Computed values

When tetragonal intermetallic ScCuAg$_2$ [I-4m2, No. 119] is calculated with DFT-r2SCAN, the 11 component of the elastic stiffness tensor in Voigt notation is 132 GPa, the 12 component of the elastic stiffness tensor in Voigt notation is 86.1 GPa, the 13 component of the elastic stiffness tensor in Voigt notation is 94.6 GPa, the 33 component of the elastic stiffness tensor in Voigt notation is 135 GPa, the 44 component of the elastic stiffness tensor in Voigt notation is 64.4 GPa and the 66 component of the elastic stiffness tensor in Voigt notation is 45.4 GPa.
When tetragonal copper magnesium indium selenide CuMg$_2$InSe$_4$ [I-4, No. 82] (temperature: 300) is calculated with DFT-r2SCAN, the maximum directional lattice thermal conductivity at room temperature from the Boltzmann transport equation with r2SCAN is 5.74 W/(m·K), the κ$_L$ (avg., isotopically pure, 300 K, r2SCAN-BTE) is 5.72 W/(m·K), the four-phonon contribution to the total scattering rate of heat-carrying phonons at room temperature (BTE, r2SCAN) is 17.9 %, the phonon mean free path at which the normalized cumulative κ$_L$ reaches 0.5 (BTE with r2SCAN, T = 300 K) is 108.5 nm, the phononic thermal conductivity κ$_{ph}$ parallel to the crystallographic a axis at room temperature from the BTE at the r2SCAN level is 5.59 W/(m·K) and the lattice contribution to the thermal conductivity along b at room temperature (Boltzmann transport, r2SCAN meta-GGA) is 5.59 W/(m·K).
When orthorhombic lanthanum rhodium silicide La$_3$Rh$_4$Si$_4$ [Immm, No. 71] is calculated with DFT-r2SCAN, the occupation n_5d per La atom is 2.1, the centre of gravity of the occupied La 5d states with respect to the Fermi energy is -2.70 eV, the occupation n_4f per La atom is 0.2, the centre of gravity of the occupied La 4f states with respect to the Fermi energy is -1.88 eV, the occupation n_4d per Rh atom is 8.4 and the centre of gravity of the occupied Rh 4d states with respect to the Fermi energy is -2.90 eV.
We ran DFT-r2SCAN on tetragonal intermetallic Ca$_5$Ag$_4$Au [P4/mmm, No. 123] and found that its G is 16.7 GPa, its Young modulus is 44.3 GPa, its lateral contraction ratio ν is 0.33, its mass density is 5.57 g/cm^3, its K is 42.7 GPa and its elastic anisotropy (universal index) is 0.15.
When Zn substituting for Ga (site 4 of 4) in Ga4Al2P3Sb3 [P3m1] (1 in 12) is calculated with HISS (remark: doubtful), the total spin magnetic moment of the cell is 0.000 μB and the largest atomic spin magnetic moment is 0.070 μB.
When monoclinic indium vanadium oxide InV$_3$O$_9$ [C2/c, No. 15] is calculated with r2SCAN+U, the ΔH$_f$ is -2.25 eV per atom.
We ran r2SCAN+SOC on Fe2ZrGe [Fm-3m] and found that its μ$_{orb}$ of Fe (spins ∥ c) is 0.054 μB.
When orthorhombic sodium aurate [Cmcm, No. 63] is calculated with HSE06+BSE, the ground-state direct-exciton binding energy is 1.658 eV.
When rhombohedral intermetallic BaPb$_3$ (0001) [R-3m, No. 166] (film 14.3 angstroms in thickness) is calculated with HSE12s (remark: doubtful: it includes the strain energy of another functional's geometry), the specific surface energy is 0.37 J/m^2.
We ran DFT-r2SCAN on tetragonal intermetallic YPt$_2$ZnGa [I-4m2, No. 119] and found that its DOS at the Fermi level (SOC included) is 0.44 per eV per atom.
We ran DFT-r2SCAN on tetragonal intermetallic Mg$_3$Cu$_2$ [P4$_2$/mnm, No. 136] and found that its mass density is 3.94 g/cm^3, its decomposition energy ΔE$_d$ (compound minus competing phases) is 19 meV/atom, its cohesive energy per atom is 2.67 eV per atom and its D(E$_F$) is 0.26 per eV per atom.
We ran DFT-r2SCAN on Ba3In2Sn2 [C2/m] and found that its mean Bader atomic volume of barium is 32.5 Å^3, its mean Bader atomic volume of indium is 37.9 Å^3 and its mean Bader atomic volume of tin is 48.1 Å^3.
When monoclinic intermetallic Ti$_4$Ru$_3$Cu$_3$ [P2$_1$/m, No. 11] is calculated with DFT-r2SCAN (remark: the magnetic order is undecided), the largest site-resolved magnetic moment is 0.46 μB, the J$_s$ is 0.01 T, the magnitude of the spin polarization at the Fermi level is 1 % and the ferromagnetic stabilization energy relative to the lowest competing magnetic order is 3 meV per magnetic atom.
We ran DFT-r2SCAN on monoclinic La$_3$AsO$_3$ (100) [C2/m, No. 12] (O-terminated, with La beneath, from the bulk band edges) and found that its surface electron affinity χ is 1.42 eV.
We ran DFT-r2SCAN on Se6S [C2] and found that its mass density is 4.14 g/cm^3, its decomposition energy ΔE$_d$ (compound minus competing phases) is 8 meV/atom and its cohesive energy per atom is 2.58 eV per atom.
We ran r2SCAN and r2SCAN+rVV10 on tetragonal strontium lanthanum selenide SrLa$_2$Se$_4$ [I-42d, No. 122] and found that its largest linear electro-optic coefficient is 1.08 pm/V, its maximum electro-optic figure of merit n³r is 21.8 pm/V and its largest electro-optic n³r normalised to the permittivity along the field is 1.16 pm/V.